First-principles data

We ran Boltzmann equation in r2SCAN, with O's mass set to 21 on Zr<sub>8</sub>O<sub>2</sub>N<sub>3</sub> (No. 166) (temperature: 300, mass of: O, mass: 21.0) and found that its average phonon linewidth-to-frequency ratio at room temperature from the r2SCAN Boltzmann transport equation with the mass of one element modified is 0.60 %, its share of κ<sub>lat</sub> due to interband phonon tunnelling at room temperature (r2SCAN, Boltzmann equation, mass substitution on one element) is 1.00 %, its 4-phonon to total scattering rate ratio τ<sub>4ph</sub>⁻¹/τ<sub>tot</sub>⁻¹ for heat-carrying modes with one element's mass rescaled (phonon BTE, r2SCAN, 300 K) is 4.0 % and its phonon MFP at 50% κ<sub>L</sub> accumulation at room temperature from the r2SCAN BTE with the atomic mass of one element modified is 65.0 nm.